DFT results

| formula | symmetry | system | theory | remark | result |
|---|---|---|---|---|---|
| HgZn2S3 | Fdd2 | interstitial S | r2SCAN with HSE06 band edges | - | number of unpaired electrons (q = +2) 0.00; number of unpaired electrons (q = +1) 1; number of unpaired electrons (q = 0) 0.00 |
| Mo3Nb2 | I4/mmm | - | r2SCAN | - | bandwidth of hyperbolic dispersion 0.00 eV; interband ε2 averaged over 800–2500 nm 43 |
| Pt2S7Se3Sn3 | P3m1 | - | r2SCAN0 | - | calculated energy gap 1.98 eV |
| O8Sr6Zr | Fm-3m | native oxygen interstitial | HSE06 | - | ε(+1/0) − Ev 0.62 eV; Ec − ε(+1/0) 4.68 eV; ε(0/-1) − Ev 3.16 eV; Ec − ε(0/-1) 2.14 eV; ε(-1/-2) − Ev 3.52 eV; Ec − ε(-1/-2) 1.78 eV |
| BaNbO6Sb | P-31c | oxygen monovacancy | HSE06 | further charges may be stable | ε(+2/0) − Ev 2.54 eV; Ec − ε(+2/0) 1.66 eV |
| MgNb2Ni9 | P4/mmm | - | r2SCAN | - | shear elastic modulus 97.0 GPa; Young's modulus of elasticity 250 GPa; Poisson's coefficient ν 0.29; mass per unit volume 8.57 g/cc; K 197 GPa; universal anisotropy factor AU 0.42 |
| CeCu2Na2S4 | C2/m | - | r2SCAN | - | mean net atomic charge of Na from Bader analysis 0.88 e; mean net atomic charge of Ce from Bader analysis 1.88 e; mean net atomic charge of Cu from Bader analysis 0.46 e; mean net atomic charge of S from Bader analysis -1.14 e |
| CuHfNb | P4/nmm | on the lattice of HfMoCu | PBEsol | - | mean nearest-neighbor separation 2.659 angstrom; ⟨d⟩ from the Nb site to its 14 NNs 2.981 angstrom |
| CaPtSn | P-62m | - | r2SCAN | - | real part of the dielectric constant at a wavelength of 633 nm -1.3; dielectric loss factor ε″ at 633 nm wavelength 16 |
| Ag5Al2 | C2/c | - | r2SCAN | - | bulk elastic modulus 108 GPa |
| La5P4F | I4 | - | r2SCAN+rVV10 | - | small-sphere absorption in water over the 400–700 nm range 9.8 μm²/μm³; small-sphere absorption in water over the 700–1350 nm range 16 μm²/μm³ |
| SbAl2B2As5 | R3m | - | r2SCAN | - | calculated energy gap 0.00 eV |
| O9Sb3Y | Cmcm | - | r2SCAN | - | E_hull 26 meV atom⁻¹; cohesive energy 4.84 eV atom⁻¹; mass per unit volume 6.03 g/cc; ΔHf (incl. SOC) -1.957 eV atom⁻¹ |
| C12H13CuNO3 | P-1 | - | r2SCAN+rVV10 | - | magnitude of CQ(Cu) 73.5 MHz; highest pure quadrupole resonance frequency of copper 37.3 MHz |
| Cu2PdPt | Cmmm | - | r2SCAN | - | atomic volume 13.3 Å³/atom |
| ordered LaGe1.5Si0.5 | Fmmm | - | r2SCAN | - | average atomic basin volume of lanthanum from Bader analysis 23.4 Å3; average atomic basin volume of germanium from Bader analysis 24.3 Å3; average atomic basin volume of silicon from Bader analysis 22.5 Å3 |
| GdxSc1−xAlO3 (x = 0.875) | Pnma | random alloy | r2SCAN | - | mixing energy per atom (ΔE_mix) 13.5 meV atom⁻¹; Ω (regular solution model) 0.619 eV per shared site; mass per unit volume 7.06 g/cc; volume in excess of the Vegard's law prediction 0.3 % |
| CdPbSSe | P6_3mc | - | SCAN | - | atomic volume 31.8 Å³/atom |
| NpSi | Cmcm | - | r2SCAN | - | small-sphere absorption in water over the 400–700 nm range 13 μm²/μm³; small-sphere absorption in water over the 700–1350 nm range 5.9 μm²/μm³ |
| InGa3Te2S2 | P3m1 | at 6 GPa | rVV10 | - | lowest zone-centre optic mode frequency (negative when imaginary) 32.26 cm-1 |
| CaCu2In4 | Pnma | - | r2SCAN | - | ρ × λ (worst axis) 48.9 ×10⁻¹⁶ Ω m² |
| In2MgSc | Cmcm | - | r2SCAN | - | partial DOS of Sc 3d states at EF per eV and Sc atom 0.70; partial DOS of In 5s states at EF per eV and In atom 0.032; partial DOS of In 5p states at EF per eV and In atom 0.22 |
| CrHfO6Pt | P4_2nm | - | HSE06 | - | calculated lowest direct bandgap 1.57 eV; calculated electronic band gap Eg with SOC included 1.54 eV |
| In5NP4 | R3m | (11-20) surface, 6.1 Å film | r2SCAN | - | surface energy per unit area 0.70 J m-2 |